Crystal	Symmetry	Theory	Result
Y2Rh3PtGe4	P-4m2	r2SCAN	electrons per atom (filled shells, Y 4d) 2.0; band centre from the Fermi level (filled shells, Y 4d) -2.64 eV; electrons per atom (filled shells, Rh 4d) 8.4; band centre from the Fermi level (filled shells, Rh 4d) -2.96 eV; electrons per atom (filled shells, Pt 5d) 8.9; band centre from the Fermi level (filled shells, Pt 5d) -4.16 eV
Nb2Ag3K3S8	C2/c, no. 15	r2SCAN+rVV10	electrons per atom (filled shells, K 3p) 6.0; band centre from the valence band top (filled shells, K 3p) -13.37 eV; electrons per atom (filled shells, Ag 4d) 9.7; band centre from the valence band top (filled shells, Ag 4d) -3.61 eV; electrons per atom (filled shells, Nb 4d) 4.0; electrons per atom (filled shells, S 3p) 4.7
C16H17AlBrNS	P-1	r2SCAN+rVV10	electrons per atom (filled shells, N 2p) 3.6; band centre from the valence band top (filled shells, N 2p) -5.11 eV; electrons per atom (filled shells, H 1s) 0.8; band centre from the valence band top (filled shells, H 1s) -5.69 eV; electrons per atom (filled shells, Al 3p) 1.2; band centre from the valence band top (filled shells, Al 3p) -3.13 eV
Ga2Au4Na	P21/c, no. 14	r2SCAN	electrons per atom (filled shells, Au 5d) 9.7; band centre from the Fermi level (filled shells, Au 5d) -4.86 eV; electrons per atom (filled shells, Ga 4s) 1.4; band centre from the Fermi level (filled shells, Ga 4s) -6.73 eV; electrons per atom (filled shells, Ga 4p) 2.5; band centre from the Fermi level (filled shells, Ga 4p) -3.84 eV
GdRb3Sb2O6	P-3m1, no. 164	r2SCAN	electrons per atom (filled shells, Rb 4p) 6.0; band centre from the valence band top (filled shells, Rb 4p) -9.86 eV; electrons per atom (filled shells, Gd 5d) 1.3; band centre from the valence band top (filled shells, Gd 5d) -2.80 eV; electrons per atom (filled shells, Gd 4f) 7.1; band centre from the valence band top (filled shells, Gd 4f) -2.70 eV
Al2Pd2La	I4/mmm, no. 139	r2SCAN	electrons per atom (filled shells, La 5d) 2.0; band centre from the Fermi level (filled shells, La 5d) -2.29 eV; electrons per atom (filled shells, La 4f) 0.2; band centre from the Fermi level (filled shells, La 4f) -1.80 eV; electrons per atom (filled shells, Pd 4d) 9.3; band centre from the Fermi level (filled shells, Pd 4d) -3.72 eV
Sr2BaI6	C2/m, no. 12	r2SCAN+rVV10	electrons per atom (filled shells, Ba 5p) 6.0; band centre from the valence band top (filled shells, Ba 5p) -12.15 eV; electrons per atom (filled shells, I 5p) 5.7; band centre from the valence band top (filled shells, I 5p) -1.16 eV
CaLaPt2Ga2	P-3m1	r2SCAN	electrons per atom (filled shells, La 5d) 2.0; band centre from the Fermi level (filled shells, La 5d) -2.80 eV; electrons per atom (filled shells, La 4f) 0.2; band centre from the Fermi level (filled shells, La 4f) -2.08 eV; electrons per atom (filled shells, Pt 5d) 9.0; band centre from the Fermi level (filled shells, Pt 5d) -3.39 eV
Co9MnV2	P4/mmm, no. 123	r2SCAN	electrons per atom (filled shells, V 3d) 3.9; band centre from the Fermi level (filled shells, V 3d) -2.85 eV; electrons per atom (filled shells, Mn 3d) 5.8; band centre from the Fermi level (filled shells, Mn 3d) -2.32 eV; electrons per atom (filled shells, Co 3d) 7.8; band centre from the Fermi level (filled shells, Co 3d) -2.65 eV
V2Hf3Ge3	P63/mcm, no. 193	r2SCAN	electrons per atom (filled shells, Hf 5d) 3.2; band centre from the Fermi level (filled shells, Hf 5d) -2.45 eV; electrons per atom (filled shells, V 3d) 3.9; band centre from the Fermi level (filled shells, V 3d) -1.79 eV; electrons per atom (filled shells, Ge 4s) 1.3; band centre from the Fermi level (filled shells, Ge 4s) -9.53 eV
La2Ir3AuSb4	P-4m2	r2SCAN	electrons per atom (filled shells, Au 5d) 9.6; band centre from the Fermi level (filled shells, Au 5d) -5.36 eV; electrons per atom (filled shells, Sb 5s) 1.5; band centre from the Fermi level (filled shells, Sb 5s) -10.37 eV; electrons per atom (filled shells, Sb 5p) 3.3; band centre from the Fermi level (filled shells, Sb 5p) -4.17 eV
Fe6CrV	Pm-3, no. 200	r2SCAN	electrons per atom (filled shells, V 3d) 4.0; band centre from the Fermi level (filled shells, V 3d) -2.11 eV; electrons per atom (filled shells, Cr 3d) 5.1; band centre from the Fermi level (filled shells, Cr 3d) -2.64 eV; electrons per atom (filled shells, Fe 3d) 6.7; band centre from the Fermi level (filled shells, Fe 3d) -2.73 eV
Rb3Cd2SbO6	C2/m	r2SCAN	electrons per atom (filled shells, Sb 5p) 1.1; band centre from the valence band top (filled shells, Sb 5p) -3.66 eV; electrons per atom (filled shells, O 2p) 5.2; band centre from the valence band top (filled shells, O 2p) -1.79 eV
Zn15Cu2Zr2	R-3m, no. 166	r2SCAN	electrons per atom (filled shells, Zr 4d) 3.8; band centre from the Fermi level (filled shells, Zr 4d) -1.83 eV; electrons per atom (filled shells, Cu 3d) 9.8; band centre from the Fermi level (filled shells, Cu 3d) -3.09 eV; electrons per atom (filled shells, Zn 3d) 10; band centre from the Fermi level (filled shells, Zn 3d) -7.85 eV
RuWP	Pnma, no. 62	r2SCAN	electrons per atom (filled shells, W 5d) 5.1; band centre from the Fermi level (filled shells, W 5d) -2.99 eV; electrons per atom (filled shells, Ru 4d) 7.3; band centre from the Fermi level (filled shells, Ru 4d) -3.29 eV; electrons per atom (filled shells, P 3p) 3.4; band centre from the Fermi level (filled shells, P 3p) -5.90 eV
Au7Pd5	C2/m, no. 12	r2SCAN	electrons per atom (filled shells, Pd 4d) 9.4; band centre from the Fermi level (filled shells, Pd 4d) -1.97 eV; electrons per atom (filled shells, Au 5d) 9.7; band centre from the Fermi level (filled shells, Au 5d) -3.94 eV
ErRh2B2C	I4/mmm	r2SCAN	electrons per atom (filled shells, Er 5d) 1.7; band centre from the Fermi level (filled shells, Er 5d) -3.35 eV; electrons per atom (filled shells, Rh 4d) 8.2; band centre from the Fermi level (filled shells, Rh 4d) -2.75 eV; electrons per atom (filled shells, B 2p) 2.4; band centre from the Fermi level (filled shells, B 2p) -4.65 eV
Mn2FeAs2	Ibam	r2SCAN	electrons per atom (filled shells, As 4p) 4.2; band centre from the Fermi level (filled shells, As 4p) -3.69 eV
AuCsSe	Cmcm, no. 63	r2SCAN+rVV10	electrons per atom (filled shells, Cs 5p) 6.0; band centre from the valence band top (filled shells, Cs 5p) -8.66 eV; electrons per atom (filled shells, Au 5d) 9.6; band centre from the valence band top (filled shells, Au 5d) -3.40 eV; electrons per atom (filled shells, Se 4p) 4.9; band centre from the valence band top (filled shells, Se 4p) -2.40 eV
NbLaGe	P4/nmm, no. 129	r2SCAN	electrons per atom (filled shells, Ge 4s) 1.3; band centre from the Fermi level (filled shells, Ge 4s) -8.35 eV; electrons per atom (filled shells, Ge 4p) 3.0; band centre from the Fermi level (filled shells, Ge 4p) -2.23 eV
SnIn2Pt3Ce3	Amm2, no. 38	r2SCAN	electrons per atom (filled shells, In 5s) 1.1; band centre from the Fermi level (filled shells, In 5s) -5.63 eV; electrons per atom (filled shells, In 5p) 2.0; band centre from the Fermi level (filled shells, In 5p) -2.45 eV; electrons per atom (filled shells, Sn 5s) 1.3; band centre from the Fermi level (filled shells, Sn 5s) -7.56 eV
CrCeSrBaO6	P1, no. 1	r2SCAN+U	electrons per atom (filled shells, Cr 3d) 3.9; band centre from the valence band top (filled shells, Cr 3d) -2.80 eV; electrons per atom (filled shells, O 2p) 4.9; band centre from the valence band top (filled shells, O 2p) -2.19 eV
ZrScTe3	C2/m, no. 12	r2SCAN+rVV10	electrons per atom (filled shells, Sc 3d) 1.8; band centre from the Fermi level (filled shells, Sc 3d) -2.97 eV; electrons per atom (filled shells, Zr 4d) 3.0; band centre from the Fermi level (filled shells, Zr 4d) -3.13 eV; electrons per atom (filled shells, Te 5s) 1.7; band centre from the Fermi level (filled shells, Te 5s) -11.84 eV
GaV3O9	C2/c	r2SCAN	electrons per atom (filled shells, O 2p) 4.7; band centre from the valence band top (filled shells, O 2p) -2.16 eV